{"compound": "V-Co-Al compound V12CoAl3", "space_group": "#47", "method": "r²SCAN", "unit cell volume [Å³]": 212.3, "number of formula units Z": 1}
{"compound": "titanium zirconium ruthenium nitride Ti2ZrRuN4", "space_group": "#187", "method": "r2SCAN+D3(BJ)-ATM", "unit cell volume (8 atoms) [Å³]": 83.35}
{"compound": "Ti6SiC4", "space_group": "#194", "method": "r²SCAN", "unit cell volume [Å³]": 264.7, "number of formula units Z": 2, "volume per atom [Å³]": 12.03}
{"compound": "BeZnGe2As4", "space_group": "#121", "method": "r²SCAN", "unit cell volume [Å³]": 336.8, "number of atoms in the cell": 16, "volume per atom [Å³]": 21.05}